First-principles data

Crystal; Symmetry; Method; Remark; Result
IrIn2BiO8; No. 65; HSE06; not the ground state; magnetic moment 2.00 μB per formula unit
PdPt3; No. 65; r²SCAN; -; net moment 0.71 μB/formula unit